Calculated properties

Task: estimate the r2SCAN result for hexagonal CdTe (-0.75% equibiaxial strain in (112̄0)).
Answer: strain normal to the (11-20) plane 0.784 %

Q: What does PBEsol give for Sn3Te2S2 (space group C2/m)?
A: The shortest distance between two atoms is 2.640 Å.

Q: What does r2SCAN+rVV10 give for Rb₂AsCl₅ (space group I4mm, No. 107)?
A: The energy of formation is -1.62 eV per atom.

Q: What does r2SCAN+rVV10 give for CaLaY₂As₄ (space group P2/m, No. 10)?
A: The energy of formation is -1.62 eV per atom.

Task: estimate the r2SCAN+rVV10 result for Hg₂O(NO₃) (space group P2₁/c, No. 14).
Answer: electrons per atom (filled shells, Hg 5d) 9.8, band centre from the valence band top (filled shells, Hg 5d) -5.41 eV, electrons per atom (filled shells, N 2p) 1.8, band centre from the valence band top (filled shells, N 2p) -8.32 eV, electrons per atom (filled shells, O 2p) 4.7 and band centre from the valence band top (filled shells, O 2p) -3.61 eV

Q: What does HSE06 give for the O vacancy (VO) in Ba₃Al₄O₉ (space group P1̄, No. 2) (crystallographic site 2i, (x, y, z) = (0.04, 0.79, 0.37)) (remark: further charges may be stable)?
A: The transition level above valence band (+2/+1) is 3.35 eV, the transition level below conduction band (+2/+1) is 2.06 eV, the transition level above valence band (+1/0) is 3.54 eV and the transition level below conduction band (+1/0) is 1.88 eV.

Q: What does r2SCAN give for ordered In₁.₅Ga₀.₅O₃ (space group R3̄, No. 148)?
A: The static permittivity is 11.4.

Task: estimate the r2SCAN result for Hf₂NiPd₃Al₂ (space group P3m1, No. 156).
Answer: unscreened plasma energy of free electrons 4.46 eV, least unscreened plasma energy over polarisations 3.18 eV, lowest plasmon 14.25 eV, sunlight absorbed by an opaque piece 48 %, daylight through a 10 nm film 37 % and width of hyperbolic range 0.00 eV